DFT results

formula  space group  theory  energy of formation [eV/atom]
SrCuCrS3  P21/m  r²SCAN  -1.3
BaPdNiAl  R3m  DFT-LDA  -0.5